* NaZn₂InTe₄ (#121): derived from AMSET without the carriers' screening of phonons (r²SCAN's bands fitted to HSE06's, with spin-orbit coupling), and from the phonons' Boltzmann equation (r²SCAN+rVV10) dimensionless figure of merit at 600 K, optimized over hole concentration, with the phonon thermal conductivity scaled from 300 K 0.578